DFT results

Crystal & Symmetry & Functional & Result \\
\hline
orthorhombic Zr₂Pt₅Si₃ & #36 & r2SCAN & cell volume V (Z = 4) 636.8 Å³ \\
SnC & P63mc & PBEsol & unit cell volume 127.4 Å³; number of formula units Z 4 \\
orthorhombic LaCeIr₂Ga₆ & #38 & r2SCAN & unit cell volume 388.8 Å³; number of formula units Z 2 \\
trigonal HgZnTe₂ & #156 & SevenNet-l3i5 (machine-learned potential) & volume of the unit cell 132.6 Å³; number of atoms in the cell 4; volume per atom 33.15 Å³ \\